DFT results

ordered Hf₀.₂₅Zr₀.₇₅Zn₂ [P3m1] by DFT-PBEsol -> volume of the conventional unit cell (12 atoms) 192.3 Å³
K₂CuAlC₆ [Imma] by DFT (r2SCAN) -> cell volume V (Z = 4) 734.0 Å³
IrPO₂F₆ [Cmmm] by rev-vdW-DF2 -> cell volume V 262.0 Å³, number of atoms in the cell 20
ε-Fe by MACE-MPA-0 (machine-learned potential) -> volume of the unit cell (2 atoms) 20.12 Å³
IrPdNi₄Ge₄Si₂ [I4mm] by vdW-DF-cx -> cell volume (24 atoms) 333.6 Å³
Pd₂PtGe₂ [Cmc2₁] by DFT (r2SCAN) -> conventional cell volume 317.2 Å³, number of formula units Z 4
GdNi [Cmcm] by vdW-DF3-opt2 -> cell volume V (8 atoms) 159.4 Å³
ordered Zr₂Si₀.₅Ge₀.₅ [Imma] by hybrid DFT (HSE06) -> volume of the unit cell 474.1 Å³, number of atoms in the cell 24
CdZnTe₂ [P3m1] by DFT (r2SCAN) -> unit-cell volume 510.5 Å³, number of formula units Z 4
Ga₄Se₃S [C2/m] by rVV10 -> volume of the conventional unit cell 797.4 Å³, number of formula units Z 4
InNbO₃ [R32] by CHGNet 0.3.0 (machine-learned potential) -> unit-cell volume (hexagonal axes) 455.9 Å³, number of atoms in the cell 30
Pt2In3 [P-3m1] by DFT-PBEsol -> cell volume (Z = 1) 99.22 Å³, volume per atom 19.84 Å³
PdRu3GeSi3 [Pm] by DFT-PBE -> conventional cell volume 115.1 Å³, number of formula units Z 1
Ti₂Te [P6₃/mmc] by DFT (LDA) -> unit cell volume 115.0 Å³, number of atoms in the cell 6
Ba(OH)₂·H₂O [Pmc2₁] by r2SCAN+rVV10 -> cell volume 164.8 Å³, number of formula units Z 2, volume per atom 10.30 Å³
LiAlTi₂O₆ [P4/mmm] by DFT-PBEsol -> cell volume V 108.3 Å³, number of formula units Z 1, volume per atom 10.83 Å³
ordered SnS₀.₅Te₀.₅ [R3̄m] by SCAN+rVV10 -> unit cell volume (hexagonal axes) 332.3 Å³, number of atoms in the cell 12
NaGaO₂ [I4̄2d] by DFT (r2SCAN) -> unit-cell volume (16 atoms) 205.3 Å³
Ba₂Au₄Zn₃Ga [P4̄m2] by DFT-PBEsol -> cell volume 220.0 Å³, number of atoms in the cell 10
BaSnSi₃O₉ [P6̄c2] by DFT (r2SCAN) -> volume of the conventional unit cell 390.6 Å³, number of formula units Z 2
CaBaHf₂O₆ [Amm2] by DFT-PBEsol -> cell volume (20 atoms) 274.7 Å³
SrMg₅Al₂ [Immm] by DFT (r2SCAN) -> cell volume (Z = 2) 400.8 Å³
BaHgSe2 [Pmc21] by r2SCAN+rVV10 -> volume of the conventional unit cell 496.2 Å³, number of atoms in the cell 16
Cs₂RbI₃ [P3̄m1] by DFT (LDA) -> cell volume 294.2 Å³, number of atoms in the cell 6, volume per atom 49.03 Å³
SbNbCS [Imm2] by DFT-PBEsol -> conventional cell volume 133.0 Å³, number of atoms in the cell 8
BaAlGe [P6̄m2] by PET-OMAD-S (machine-learned potential) -> volume of the unit cell (Z = 1) 82.59 Å³, volume per atom 27.53 Å³
LaPd [P63/mmc] by r2SCAN+rVV10 -> volume of the conventional unit cell (4 atoms) 105.7 Å³
Co₃PtNi₂ [P2/m] by EAM (force field) -> unit cell volume (Z = 1) 68.99 Å³
w-InN by DFT-PBE -> unit-cell volume 65.24 Å³, number of formula units Z 2
Li₅Ni₂Cu₁₃ [R3̄m] by DFT (r2SCAN) -> unit-cell volume (hexagonal axes, Z = 3) 695.4 Å³, volume per atom 11.59 Å³
Mg₂Sn₃O₈ [P6₃mc] by DFT (r2SCAN) -> unit-cell volume (Z = 2) 315.1 Å³, volume per atom 12.12 Å³
C₉H₁₅F₃O₃ [P6₃] by r2SCAN+rVV10 -> volume of the conventional unit cell (60 atoms) 503.4 Å³, volume per atom 8.390 Å³